Simulation summary

Mg3Sb2 (0001) [P-3m1]/MgBe2N2 (0001) [P-3m1] was studied in r2SCAN+rVV10 with HSE06 band edges, where its valence-band edge of the film above that of the substrate equals 2.03 eV and its conduction-band edge of the film above that of the substrate equals -2.88 eV. TaTi2Zn (P4/mmm) was studied in r2SCAN, where its ρλ along the worst axis equals 14.7 ×10⁻¹⁶ Ω m². Within r2SCAN, AgAu4Mg2Zn (P4/mmm) is found to have a DOS at EF of 0.25 per eV per atom. FrKCl2 (R-3m) was studied in HSE06, where its formation energy from the elements equals -2.03 eV/atom. Within r2SCAN+rVV10, BrO6P2Pm (P2_1/c) (remark: 4f levels left out) is found to have a calculated Eg of 5.60 eV. HfS8Sn2Zr (P2/m) (shear strain of +6.75% between the [100] and [010] directions) was studied in rev-vdW-DF2, where its strain energy equals 12.04 meV/atom and its shear stress equals 2.501 GPa. Within r2SCAN, Ag12In3Mg (P4/mmm) is found to have a DOS at EF of 0.28 per eV per atom. Antisite Ga on the Ca sublattice (GaCa) in BaCaGa4O8 (Imm2) was studied in r2SCAN with HSE06 band edges, where its zero-phonon transition energy for hole capture by the q = -1 defect equals 3.85 eV, its Franck-Condon shift dFC for capture of a hole by a center of charge -1 equals 1.07 eV, its mean phonon energy Eph for capture of a hole by the -1 charge state equals 49 meV, its Huang–Rhys factor (lower bound) for hole capture in the -1 charge state equals 22.0 and its peak emission energy Eem for hole capture at charge -1 (if radiative) equals 2.78 eV.